According to r2SCAN, Cu2MgSiSe2S2 (Fmm2) has a Pugh ratio (K/G) of 2.51, a longitudinal sound velocity v_L of 5.20 km s⁻¹, a transverse sound velocity of 2.65 km s⁻¹, a Debye sound velocity v_D of 2.97 km s⁻¹, a θ_D of 325 K and a κ_L,min of 0.79 W m-1 K-1.
According to r2SCAN, NaLi2Np3Se6 (C2/m) has an electron DOS mass m_de of 0.59 m_0, an effective density of states in the conduction band at room temperature of 1.1e+19 cm⁻³, a ΔE to next CB (same spin) of 0.36 eV, a spin splitting between the conduction band edges of 0.19 eV, a hole effective mass of 0.84 m_0 and a hole DOS mass m_dh of 2.2 m_0.
At the r2SCAN+rVV10 level, lead tetrachloride (C2/c) shows a CBM effective mass of 1.00 m_0.
According to HSE06, K3Zr(SO4)3F (R3) has an atomic volume of 15.1 Å3/atom.
At the r2SCAN with HSE06's shift level, glassy TaBiNbOx (Ta:Bi:Nb = 50:30:20) (remark: a learned potential made the glass) shows a calculated Tauc-plot optical bandgap of 3.99 eV and a n (λ = 633 nm) of 2.237.
According to PBEsol, Ge5SSe3Te (R3m) (at 4 GPa) has an atomic volume of 20.7 Å3/atom.
At the r2SCAN level, TaNbIrPt (Pmmm) shows an electric field gradient V_zz at Nb of -1.09 ×10²¹ V/m².
At the r2SCAN+rVV10 level, La4PS3 (I4/mmm) shows a ρλ figure of merit along the worst transport axis of 17.6 ×10⁻¹⁶ Ω m².